Computed values

When Al2GaP2As in Imm2 is calculated with PET-MAD-S 1.6 (machine-learned potential), the unit cell volume (Z = 2) is 254.8 Å³. When Nb$_{2}$CN in Amm2, orthorhombic is calculated with PBE, the volume of the conventional unit cell is 269.6 Å³ and the number of atoms in the cell is 24. When WCr$_{2}$Si$_{6}$ in C222, orthorhombic is calculated with MACE-MPA-0 (machine-learned potential), the conventional cell volume is 226.2 Å³ and the number of atoms in the cell is 18. When gallium(III) antimonide in Pa$\bar{3}$, cubic is calculated with r²SCAN, the volume of the conventional unit cell is 424.2 Å³ and the number of formula units Z is 8. When NaScTe$_{2}$ in R$\bar{3}$m, rhombohedral is calculated with r²SCAN, the volume of the unit cell (hexagonal axes) is 347.2 Å³ and the number of atoms in the cell is 12. When Mg$_{2}$Ni$_{6}$C in Fm$\bar{3}$m, cubic is calculated with r²SCAN, the volume of the unit cell (36 atoms) is 394.9 Å³. When Sb2As2Se5I2 in C2 is calculated with r2SCAN+rVV10, the unit cell volume (22 atoms) is 668.8 Å³. We ran PET-MAD-S 1.6 (machine-learned potential) on SrLa2Pd9 in R-3m and found that its volume of the conventional unit cell (hexagonal axes) is 696.1 Å³, its number of formula units Z is 3 and its volume per atom is 19.34 Å³. We ran r²SCAN on NiPtSi in F-43m and found that its unit cell volume (Z = 4) is 166.1 Å³. We ran PBEsol on CoAuAl in P3m1, trigonal and found that its conventional cell volume is 42.38 Å³, its number of atoms in the cell is 3 and its volume per atom is 14.13 Å³. We ran LDA on orthorhombic TiNiSi in Pnma, orthorhombic and found that its volume of the unit cell is 148.9 Å³ and its number of formula units Z is 4. When TaMoSi$_{2}$As$_{2}$ in P4mm, tetragonal is calculated with r2SCAN+SOC, the cell volume V (Z = 1) is 94.16 Å³ and the volume per atom is 15.69 Å³. When Au$_{3}$Al$_{5}$ in Pmmm, orthorhombic is calculated with EAM (force field), the cell volume V (8 atoms) is 135.2 Å³. When MoRu in R$\bar{3}$m, rhombohedral is calculated with PET-MAD-S 1.6 (machine-learned potential), the cell volume (hexagonal axes) is 88.16 Å³ and the number of atoms in the cell is 6. When Pb3HfTi2O9 in Cmmm is calculated with PBEsol, the unit cell volume is 381.0 Å³ and the number of atoms in the cell is 30. When GeSiO4 in I-4 is calculated with rigid-ion Morse (force field) (remark: doubtful), the unit cell volume (12 atoms) is 226.4 Å³.